[GGA-PBEsol] tetragonal Th2O2Te3 [P4mm]: mass per unit volume = 8.30 g/cm^3, density of states at the Fermi energy = 0.38 per eV per atom
[r²SCAN] monoclinic GaSr2SbO6 [P2_1/m]: mass per unit volume = 6.24 g/cm^3, E_hull (compound itself excluded from the hull) = 30 meV/atom, crystal binding energy relative to isolated atoms = 5.04 eV atom⁻¹ [experimental value: GaSr2SbO6 (tetragonal, I4/m): density 6.22 g/cm³]
[GGA-PBEsol] cubic ordered Cs0.25K0.75F [Pm-3m]: mass per unit volume = 3.191 g/cm^3, mean nearest-neighbour (NN) spacing = 2.768 Å, unit-cell edge length a = 5.537 Å, average distance from Cs to its 6 nearest neighbors = 2.768 Å, average distance from K to its 6 nearest neighbors = 2.768 Å
[r²SCAN] cubic Y4P3Se [Pm-3m]: mass per unit volume = 4.75 g/cm^3, E_hull (compound itself excluded from the hull) = 19 meV/atom, crystal binding energy relative to isolated atoms = 5.61 eV atom⁻¹, density of states at the Fermi energy = 0.20 per eV per atom
[r²SCAN+U] NaYFe2O6 [P21]: mass per unit volume = 5.03 g/cm^3
[r²SCAN] cubic ScY3O6 [Ia-3]: mass per unit volume = 4.79 g/cm^3, E_hull (compound itself excluded from the hull) = 29 meV/atom, crystal binding energy relative to isolated atoms = 7.19 eV atom⁻¹
[r²SCAN+rVV10] KBi2 [Fd-3m]: mass per unit volume = 7.22 g/cm^3, crystal binding energy relative to isolated atoms = 2.40 eV atom⁻¹
[r²SCAN] orthorhombic Ni3Nb2Sb3 [Imm2]: mass per unit volume = 7.86 g/cm^3, crystal binding energy relative to isolated atoms = 4.65 eV atom⁻¹, density of states at the Fermi energy = 0.59 per eV per atom
[r²SCAN+D3] trigonal TaAs2S2 [P3m1]: mass per unit volume = 6.36 g/cm^3, E_hull (compound itself excluded from the hull) = 26 meV/atom, density of states at the Fermi energy = 0.49 per eV per atom
[r²SCAN+rVV10] tetragonal Pt2Si: mass per unit volume = 15.13 g/cm^3, crystal binding energy relative to isolated atoms = 6.44 eV atom⁻¹, density of states at the Fermi energy = 0.23 per eV per atom [experimental value: density 15.196 g/cm³ (α, ZrH2 type, at 34 at.% Si, X-ray density)]
[r²SCAN] tetragonal Pd2Sr3O7 [I4/mmm]: mass per unit volume = 6.13 g/cm^3, crystal binding energy relative to isolated atoms = 4.59 eV atom⁻¹, density of states at the Fermi energy = 0.42 per eV per atom
[GGA-PBE] orthorhombic BaKSiP2 [Fmmm]: mass per unit volume = 2.99 g/cm^3, E_hull (compound itself excluded from the hull) = 197 meV/atom, crystal binding energy relative to isolated atoms = 3.38 eV atom⁻¹, density of states at the Fermi energy = 0.13 per eV per atom
[r²SCAN] tetragonal MoGeSi [P4/nmm]: mass per unit volume = 7.66 g/cm^3, crystal binding energy relative to isolated atoms = 5.00 eV atom⁻¹, density of states at the Fermi energy = 0.079 per eV per atom
[r²SCAN] trigonal Al3Zr2C4 [P3m1]: mass per unit volume = 4.77 g/cm^3, crystal binding energy relative to isolated atoms = 6.42 eV atom⁻¹, density of states at the Fermi energy = 0.11 per eV per atom [experimental value: Al3Zr2C4 (P63mc): density 4.73 g/cm³ (ceramic)]
[r²SCAN] monoclinic SnPO3F [Cc]: mass per unit volume = 3.52 g/cm^3, E_hull (compound itself excluded from the hull) = 29 meV/atom, crystal binding energy relative to isolated atoms = 4.88 eV atom⁻¹
[r²SCAN+rVV10] monoclinic ordered K0.5Na0.5MnO2 [P2_1/m]: mass per unit volume = 4.07 g/cm^3, crystal binding energy relative to isolated atoms = 4.61 eV atom⁻¹